Q: What does r2SCAN+rVV10 give for C6H14Cl3N2NaO8 (space group P-1, no. 2)?
A: The EFG V_zz (Na) is 0.93 ×10²¹ V/m², the η of the EFG at Na is 0.13, the Na quadrupolar coupling constant C_Q (absolute value) is 2.35 MHz and the highest ν_NQR(Na) is 1.18 MHz.

Q: What does DFT (r2SCAN) give for BaLa2Mg2In2 (space group R-3m)?
A: The EFG V_zz (Ba) is -3.32 ×10²¹ V/m², the η of the EFG at Ba is 0.00, the Ba quadrupolar coupling constant C_Q (absolute value) is 18.9 MHz, the highest ν_NQR(Ba) is 9.46 MHz, the EFG V_zz (La) is 0.21 ×10²¹ V/m² and the η of the EFG at La is 0.00.

Q: What does DFT (r2SCAN) give for Cu2Na3KP2 (space group Pm, no. 6)?
A: The EFG V_zz (K) is -1.62 ×10²¹ V/m², the η of the EFG at K is 0.20, the K quadrupolar coupling constant C_Q (absolute value) is 2.36 MHz, the highest ν_NQR(K) is 1.19 MHz, the EFG V_zz (Cu) is -9.89 ×10²¹ V/m² and the η of the EFG at Cu is 0.19.

Task: estimate the DFT (r2SCAN) result for AuPd2V (space group Cmcm, no. 63).
Answer: EFG V_zz (V) 1.34 ×10²¹ V/m², η of the EFG at V 0.81, V quadrupolar coupling constant C_Q (absolute value) 1.69 MHz, highest ν_NQR(V) 0.337 MHz, EFG V_zz (Pd) 3.89 ×10²¹ V/m² and η of the EFG at Pd 0.53

Task: estimate the DFT (r2SCAN) result for TcCa4N5 (space group I4, no. 79).
Answer: EFG V_zz (Ca) -2.52 ×10²¹ V/m², η of the EFG at Ca 0.26, Ca quadrupolar coupling constant C_Q (absolute value) 2.49 MHz, highest ν_NQR(Ca) 0.530 MHz, EFG V_zz (Tc) 20.4 ×10²¹ V/m² and η of the EFG at Tc 0.00

Task: estimate the r2SCAN+rVV10 result for AgCuCs4P2 (space group C2/m, no. 12).
Answer: EFG V_zz (Cs) -7.54 ×10²¹ V/m², η of the EFG at Cs 0.18, Cs quadrupolar coupling constant C_Q (absolute value) 0.626 MHz, highest ν_NQR(Cs) 0.134 MHz, EFG V_zz (Cu) -10.3 ×10²¹ V/m² and η of the EFG at Cu 0.12

Task: estimate the DFT (r2SCAN) result for ZnAu3Th2 (space group Imm2, no. 44).
Answer: EFG V_zz (Th) 29.6 ×10²¹ V/m², η of the EFG at Th 0.04, Th quadrupolar coupling constant C_Q (absolute value) 2227 MHz, highest ν_NQR(Th) 668 MHz, EFG V_zz (Zn) 10.1 ×10²¹ V/m² and η of the EFG at Zn 0.04

Task: estimate the r2SCAN+rVV10 result for PuNp2Rb3Te6 (space group P-31m, no. 162).
Answer: EFG V_zz (Te) 2.03 ×10²¹ V/m² and η of the EFG at Te 0.41

Task: estimate the DFT (r2SCAN) result for TiPbO3 (space group P21/c, no. 14).
Answer: EFG V_zz (Pb) 16.2 ×10²¹ V/m², η of the EFG at Pb 0.59, EFG V_zz (Ti) 4.02 ×10²¹ V/m², η of the EFG at Ti 0.64, Ti quadrupolar coupling constant C_Q (absolute value) 24.0 MHz and highest ν_NQR(Ti) 4.92 MHz

Task: estimate the DFT (r2SCAN) result for Ir2CoW (space group Amm2, no. 38).
Answer: EFG V_zz (Co) -2.27 ×10²¹ V/m², η of the EFG at Co 0.46, Co quadrupolar coupling constant C_Q (absolute value) 23.1 MHz and highest ν_NQR(Co) 4.84 MHz

Task: estimate the r2SCAN+rVV10 result for KSmS2 (space group R-3m).
Answer: EFG V_zz (K) -1.53 ×10²¹ V/m², η of the EFG at K 0.00, K quadrupolar coupling constant C_Q (absolute value) 2.23 MHz, highest ν_NQR(K) 1.11 MHz, EFG V_zz (S) 0.05 ×10²¹ V/m² and η of the EFG at S 0.00

Q: What does r2SCAN+rVV10 give for C12H6O4S2 (space group P21/c, no. 14)?
A: The EFG V_zz (S) is 18.6 ×10²¹ V/m², the η of the EFG at S is 0.84, the S quadrupolar coupling constant C_Q (absolute value) is 31.2 MHz and the highest ν_NQR(S) is 17.4 MHz.